{"formula": "K3RhO4", "sg": "#139", "xc": "HSE06", "remark": "another spin order may be lower", "net magnetisation per formula unit [μ_B]": 2.0}
{"formula": "TcSi22O44(SO4)", "sg": "#5", "xc": "r²SCAN", "remark": "the magnetic order is undecided", "total magnetic moment per formula unit [μB]": 3.00}
{"formula": "Na2PdBr2Cl2", "sg": "#64", "xc": "r2SCAN+rVV10", "total magnetic moment per formula unit [μB]": 0.00}
{"formula": "HfSi2N4", "sg": "#4", "xc": "r²SCAN", "magnetic moment per formula unit [μB]": 0.00}
{"formula": "Mn2SnSe3S", "sg": "#38", "xc": "r²SCAN", "magnetic moment [μB/formula unit]": 0.00}
{"formula": "double perovskite Cs2NaInBr6", "xc": "r2SCAN+rVV10", "magnetic moment [μB per formula unit]": 0.00}
{"formula": "ZrNiCuAs2", "sg": "#156", "xc": "PBE", "total spin moment [μB per formula unit]": 0.00}
{"formula": "Cd2Ti4N3", "sg": "#164", "xc": "r²SCAN", "magnetic moment [μB per formula unit]": 0.00}
{"formula": "NaAlS2", "sg": "#122", "xc": "r²SCAN", "magnetic moment [μB per formula unit]": 0.00}
{"formula": "SrCuSi", "sg": "#194", "xc": "r²SCAN", "total spin moment [μB/formula unit]": 0.00}
{"formula": "LiMgPtGa", "sg": "#164", "xc": "PBEsol", "magnetic moment per formula unit [μB]": 0.00}
{"formula": "La3Ir9Pb2B4", "sg": "#191", "xc": "r²SCAN", "total spin moment per formula unit [μB]": 0.00}